Computed values

At the r2SCAN+rVV10 level, ordered Ba1.5Sr0.5Zn (P4mm) shows a magnetization M of 0.0 μB/atom.
According to r2SCAN meta-GGA, Ga2BaNaKO2N2 (P2/m) has a magnetization M of 0.0 μB/atom.
According to r2SCAN meta-GGA, Y2Zr4O11 (Cc) has a magnetization M of 0.0 μB/atom.
According to r2SCAN meta-GGA, PdAgTeO6 (P-31c) has a magnetization M of 0.1 μB/atom.
At the r2SCAN meta-GGA level, ZrMn6GaGe5 (P-6m2) shows a magnetization M of 0.0 μB/atom.
At the r2SCAN+rVV10 level, MnCe2Tl2S6 (C2/m) shows a magnetization M of 0.5 μB/atom.
According to r2SCAN+rVV10, Nb2CoS6 (P-1) has a magnetization M of 0.0 μB/atom.
According to r2SCAN+rVV10, TiCrBa2Se6 (P-3m1) has a magnetization M of 0.0 μB/atom.